First-principles data

Formula, Symmetry, Theory, Ratio of absorption cross-section to particle volume for a small sphere suspended in water at wavelengths of 400 to 700 nm [μm²/μm³], Ratio of absorption cross-section to particle volume for a small sphere suspended in water at wavelengths of 700 to 1350 nm [μm²/μm³]
Mn2MoAl, "Fm-3m, #225", r2SCAN meta-GGA, 9.7, 4.4